DFT results

Within r2SCAN, NiCo<sub>3</sub>N (Pm-3m) is found to have a cell volume (5 atoms) of 50.70 Å³.
Within PBE, GeZn<sub>2</sub>PAs (P4mm) is found to have a cell volume (5 atoms) of 103.9 Å³.
SnMg<sub>2</sub>O<sub>4</sub> (Pbam) was studied in rigid-ion Morse (force field), where its unit cell volume equals 156.3 Å³, its number of formula units Z equals 2 and its volume per atom equals 11.17 Å³.
Within HSE06, Ba2SnTe3 (P-3m1) is found to have a unit cell volume of 239.3 Å³, a number of formula units Z of 1 and a volume per atom of 39.88 Å³.
Cs4I3Br (Im-3m) was studied in PET-OMat-S+D3(BJ) (machine-learned potential), where its volume of the conventional unit cell equals 735.4 Å³ and its number of formula units Z equals 2.
Within BLYP, B<sub>4</sub>C (Cm) is found to have a volume of the unit cell (Z = 6) of 221.7 Å³.
Pt<sub>4</sub>Sc<sub>2</sub>SiGe (Amm2) was studied in r2SCAN, where its cell volume V (16 atoms) equals 259.9 Å³.
Within r2SCAN, Cu<sub>2</sub>Ag<sub>2</sub>F<sub>7</sub> (C2/m) is found to have a volume of the conventional unit cell (Z = 2) of 325.2 Å³.
Within r2SCAN+rVV10, DyPbTlCl<sub>6</sub> (P-31c) is found to have a unit cell volume of 581.8 Å³ and a number of atoms in the cell of 18.
La4GeSbTe2 (P2/m) was studied in r2SCAN+rVV10, where its unit cell volume (Z = 1) equals 267.4 Å³.
Within rVV10, Ni<sub>2</sub>CoPdGe<sub>2</sub> (P-6m2) is found to have a volume of the conventional unit cell (Z = 1) of 78.90 Å³ and a volume per atom of 13.15 Å³.
Within r2SCAN+rVV10, In<sub>2</sub>BiTe<sub>4</sub> (I4/m) is found to have a unit-cell volume (Z = 2) of 500.6 Å³.
Within PBE, AlCoLi<sub>2</sub>O<sub>4</sub> (C2/m) is found to have a unit cell volume of 132.1 Å³ and a number of formula units Z of 2.
Al<sub>4</sub>GaN<sub>5</sub> (Imm2) was studied in PBEsol, where its unit cell volume equals 213.1 Å³ and its number of formula units Z equals 2.
Within PBE, ferroelectric NbLiO<sub>3</sub> is found to have a volume of the unit cell (hexagonal axes, Z = 6) of 327.3 Å³.
MnNi2Rh (P4/mmm) was studied in r2SCAN, where its unit cell volume equals 48.52 Å³ and its number of formula units Z equals 1.
anti-CdI2-type Ti2O (P-3m1) was studied in GFN1-xTB (tight binding), where its volume of the unit cell equals 37.67 Å³ and its number of atoms in the cell equals 3.
Within RPBE, ZnEu<sub>2</sub>BaO<sub>5</sub> (Pnma) is found to have a cell volume (Z = 4) of 553.7 Å³.
Within r2SCAN, Zn<sub>3</sub>V<sub>4</sub>Hf<sub>2</sub>C<sub>3</sub> (C2/c) is found to have a unit cell volume of 612.0 Å³ and a number of atoms in the cell of 48.
Within r2SCAN+U+rVV10, KFeBr3 (Pnma) is found to have a cell volume of 544.6 Å³ and a number of atoms in the cell of 20.
Within r2SCAN, Ca2PdC6 (R-3m) is found to have a unit cell volume (hexagonal axes) of 376.4 Å³ and a number of atoms in the cell of 27.
SrHfPd2 (P4/mmm) was studied in r2SCAN+rVV10, where its unit-cell volume (4 atoms) equals 85.38 Å³.
Within r2SCAN, AlLiO<sub>2</sub> (I-42d) is found to have a unit-cell volume of 161.0 Å³, a number of formula units Z of 4 and a volume per atom of 10.06 Å³.
Within r2SCAN, Mg<sub>2</sub>GeO<sub>4</sub> (Imma) is found to have a unit cell volume of 289.0 Å³ and a number of formula units Z of 4.
Within PBEsol, HfCa<sub>2</sub>Se<sub>4</sub> (I4/mmm) is found to have a conventional cell volume (14 atoms) of 379.9 Å³.
Within PBE, Pd4V2Si3 (Amm2) is found to have a unit cell volume of 258.0 Å³ and a number of atoms in the cell of 18.
GaIn<sub>2</sub>Te<sub>4</sub> (P3m1) was studied in PBE+D3(BJ), where its unit cell volume equals 231.3 Å³ and its number of formula units Z equals 1.
Within PBEsol, MgH<sub>4</sub>O<sub>2</sub>I<sub>2</sub> (C2/m) is found to have a volume of the unit cell of 339.2 Å³ and a number of atoms in the cell of 18.
Within MACE-MPA-0 (machine-learned potential), CdBaO<sub>2</sub> (P3<sub>1</sub>21) is found to have a unit cell volume of 246.8 Å³ and a number of formula units Z of 3.
Within r2SCAN, Zn<sub>2</sub>Ta (P6<sub>3</sub>/mmc) is found to have a unit cell volume (Z = 4) of 174.6 Å³ and a volume per atom of 14.55 Å³.
Within r2SCAN, RuCr (Cmmm) is found to have a volume of the conventional unit cell of 104.0 Å³ and a number of atoms in the cell of 8.
Within r2SCAN+rVV10, PtSSe (C2/m) is found to have a cell volume V of 256.4 Å³ and a number of atoms in the cell of 12.